DFT results

When orthorhombic BiS3Ti (Pnma) is calculated with r²SCAN+rVV10, the DOS at EF is 0.21 per eV per atom.
When Se substituting for Ga in wurtzite GaP (P63mc) (4.17% Se) is calculated with PBEsol, the total magnetic moment per cell is 1 μB and the maximum atom-resolved spin moment is 0.172 μB.
We ran PBEsol on tetragonal AgCu (P4/mmm) and found that its Debye temperature (elastic) is 287.9 K.
When amorphous silicon yttrium oxynitride (Si0.62Y0.38O1.678N0.088) is calculated with a learned potential, the ρ is 3.478 g/cm³, the number density of atoms is 73.066 atoms/nm³ and the cation coordination number (average) is 4.982.
We ran r²SCAN+rVV10 on the (0001) trigonal In2Te4V surface (P-3m1) (Te termination above In) and found that its atom-projected moment m of the V atoms closest to the surface is 2.60 μB.
When orthorhombic BaPt2Si2 (Fddd) is calculated with r²SCAN, the Fermi-level DOS projected onto Ba 5d orbitals (per eV per Ba atom) is 0.59, the Fermi-level DOS projected onto Pt 5d orbitals (per eV per Pt atom) is 0.30 and the Fermi-level DOS projected onto Si 3p orbitals (per eV per Si atom) is 0.44.
We ran PBEsol on rhombohedral Cl6LuNa3 (R-3) and found that its a-axis lattice constant is 7.000 Å, its cell length c is 18.12 Å, its mass density is 2.958 g/cm³ and its mean NN distance is 2.628 Å.
When a PrOI (001)/CaGeN2 (100) stack is calculated with r²SCAN+rVV10 with HSE06 band edges (remark: 4f levels left out), the band offset VBM(PrOI) − VBM(CaGeN2) is -1.85 eV and the band offset CBM(PrOI) − CBM(CaGeN2) is -1.54 eV.
When trigonal Cd2EuP2 (P-3m1) is calculated with r²SCAN, the bulk modulus K is 61 GPa.
We ran r²SCAN on Ba4Zn3In (Pmm2) and found that its DOS at EF is 0.68 per eV per atom.
We ran r²SCAN on hexagonal Ga9Ni2Sr (P6/mmm) and found that its interband contribution to ε2 at 0.5 eV is 95, its interband contribution to ε2 at 0.75 eV is 52, its interband contribution to ε2 at 1 eV is 38, its interband contribution to ε2 at 1.25 eV is 49, its interband contribution to ε2 at 1.5 eV is 55 and its interband contribution to ε2 at 2 eV is 34.
We ran r²SCAN on ErAu2/6H-SiC (000-1) and found that its interface energy is 1.85 J m⁻².